First-principles data

NbNiPt₁₄ in #123 / r²SCAN / calculated band gap with spin-orbit coupling: 0.00 eV
Cu₂AsTe₄ in #111 / r2SCAN+rVV10 / calculated band gap with spin-orbit coupling: 0.00 eV
W2N3 in P31 / r²SCAN / calculated band gap with spin-orbit coupling: 0.00 eV
Ba₃Ag₂Zn₂Sb₄ in #164 / HSE / calculated band gap with spin-orbit coupling: 0.00 eV
LuGa32Al15O72 in P3 / HSE / calculated band gap with spin-orbit coupling: 5.45 eV
Li₅UO₆ in #12 / r²SCAN / calculated band gap with spin-orbit coupling: 0.00 eV